Simulation summary

## monoclinic Cd2Zn2Te3S (C2)
r²SCAN+rVV10 results
magnetic moment: 0.00 μB/formula unit

## tetragonal VRhPd (I4mm)
DFT (r2SCAN) results
magnetic moment: 0.00 μB/formula unit

## cubic MnRuIrGe (F-43m)
hybrid DFT (HSE06) results
remark: other calculations of this phase find no net moment
magnetic moment: 4.19 μB/formula unit

## triclinic Cr(OH)3 (P1)
r²SCAN+rVV10 results
magnetic moment: 0.00 μB/formula unit

## trigonal Ca3EuSn8 (P-3m1)
DFT (r2SCAN) results
remark: another spin order may be lower
magnetic moment: 7.00 μB/formula unit

## orthorhombic CaPtO3 (Cmcm)
hybrid DFT (HSE06) results
magnetic moment: 0.00 μB/formula unit

## Na3LiMn2O6 (C2/m)
r²SCAN+U results
remark: the magnetic order is undecided
magnetic moment: 6.0 μB/formula unit

## triclinic Gd3Y5O12 (P1)
DFT (r2SCAN) results
magnetic moment: 7.0 μB/formula unit

## tetragonal Co4Al3Si (P4/mmm)
DFT (LDA) results
magnetic moment: 0.33 μB/formula unit

## monoclinic KTh2(PO4)3 (potassium thorium phosphate) (C2/c)
DFT (r2SCAN) results
magnetic moment: 0.00 μB/formula unit

## Cs3InH6 (C2/m)
DFT (r2SCAN) results
magnetic moment: 0.00 μB/formula unit

## ZrMo3N6 (Pmn21)
DFT (r2SCAN) results
magnetic moment: 0.00 μB/formula unit

## tetragonal K2ThCl6 (I4/mmm)
DFT (r2SCAN) results
magnetic moment: 0.00 μB/formula unit

## YAuAl (P-62m)
DFT (r2SCAN) results
magnetic moment: 0.00 μB/formula unit

## triclinic Hf4TeO10 (P-1)
DFT (r2SCAN) results
magnetic moment: 0.00 μB/formula unit

## rhombohedral Fe2PtMn3Ni2 (R3m)
DFT (r2SCAN) results
remark: another spin order may be lower
magnetic moment: 18.87 μB/formula unit

## trigonal ScAl3Te6 (P-31c)
r²SCAN+rVV10 results
magnetic moment: 0.00 μB/formula unit

## tetragonal CdZnS2 (P-4m2)
hybrid DFT (HSE06) results
magnetic moment: 0.00 μB/formula unit

## rhombohedral Sr2SeI2 (R-3m)
r²SCAN+rVV10 results
magnetic moment: 0.00 μB/formula unit

## orthorhombic Ba4Sr6CoPd (Pmmm)
DFT-PBEsol results
remark: another spin order may be lower
magnetic moment: 0.65 μB/formula unit

## rutile vanadium dioxide
revTPSS results
magnetic moment: 1.00 μB/formula unit

## monoclinic RbTl3PbS3 (P21/m)
r²SCAN+rVV10 results
magnetic moment: 0.00 μB/formula unit

## PaUCo2 (Pmma)
DFT (r2SCAN) results
remark: the magnetic order is undecided
magnetic moment: 1.99 μB/formula unit

## cubic MnFeAuAl (F-43m)
RPBE results
remark: another spin order may be lower
magnetic moment: 4.94 μB/formula unit

## Li2VF6 (P-31m)
PBEsol+SOC results
magnetic moment: 1.00 μB/formula unit

## cubic Rb2CrF6 (Fm-3m)
DFT-PBEsol results
magnetic moment: 2.00 μB/formula unit

## monoclinic MnV2O7 (C2)
r²SCAN+U results
magnetic moment: 0.00 μB/formula unit

## FePd2Au2 (I4/mmm)
DFT (r2SCAN) results
magnetic moment: 0.00 μB/formula unit

## tetragonal SrSm2Zr4F24 (P4/mmm)
PBE0 results
remark: 4f moments left out
magnetic moment: 0.00 μB/formula unit

## NaLi2AlF6 (P42/n)
r²SCAN+rVV10 results
magnetic moment: 0.00 μB/formula unit

## Zn8I2O15 (P-31m)
DFT (r2SCAN) results
magnetic moment: 0.00 μB/formula unit

## Ba2YbTaO6 (Fm-3m)
BLYP results
magnetic moment: 1.0 μB/formula unit